Simulation summary

## orthorhombic Hf1 Pd1 Si1 (Pnma), positive charge carriers (holes)
r²SCAN+SOC results
remark: The undoped crystal's own electrons and holes change the coefficient by 10 μV/K or more up to 10²⁰ per cm³ at 300 K, up to 10²¹ at 600 K and up to 10²¹ at 900 K, and the second set's often at heavier doping and lower temperature too. Those values, of which some even have their sign reversed, hang on the overlap, and on giving electrons and holes the same relaxation time. HSE06 gives these bands no gap
Seebeck coefficient at 900 K (doping 1e+18 per cm³): -13 μV/K
Seebeck coefficient at 900 K (doping 1e+19 per cm³): -12 μV/K
Seebeck coefficient at 900 K (doping 1e+20 per cm³): -1 μV/K
Seebeck coefficient at 900 K (doping 1e+21 per cm³): 61 μV/K

## crystalline Al3Ta–amorphous Al2O3 interface, with 2 O/nm² at the interface
r2SCAN results
remark: a learned potential made the glass; this method failed its lab check
effective work function: 3.854 eV

## orthorhombic In1 Lu1 O3 (Imma)
HSE06 results
volume: 13.2 Å³/atom

## CsBi3Se5 (Pnma)
r²SCAN+rVV10 results
electron density of states mass: 0.75 m_e
effective density of conduction states at 300 K: 1.6e+19 per cm³
distance to the next conduction band: 0.00 eV
hole mass: 2.1 m_e
hole density of states mass: 4.4 m_e
effective density of valence states at 300 K: 2.3e+20 per cm³

## Ca2AgSi3 (Fmmm)
r2SCAN results
electrons per atom (filled shells, Ag 4d): 9.8
band centre from the Fermi level (filled shells, Ag 4d): -5.88 eV
electrons per atom (filled shells, Si 3p): 3.5
band centre from the Fermi level (filled shells, Si 3p): -3.18 eV

## Rb3SbSe3 (P213)
r²SCAN+rVV10 results
formation energy: -1.13 eV/atom

## tetragonal Gd1 Ge1 Pt3 (P4mm), with the lattice vectors of ScPt3Ge
PBEsol+U results
density of states within about 0.2 eV of the Fermi level: 0.413 states/eV per atom
spin polarisation near the Fermi level: -1.94 %
largest spin moment on one atom: 6.898 μB

## rhombohedral Cl1 F6 Na3 Sn2 (R-3c), electron transport
r²SCAN+SOC results
highest power factor over relaxation time (300 K): 16 ×10¹⁰ W/(m K² s)
highest power factor over relaxation time (600 K): 33 ×10¹⁰ W/(m K² s)
highest power factor over relaxation time (900 K): 49 ×10¹⁰ W/(m K² s)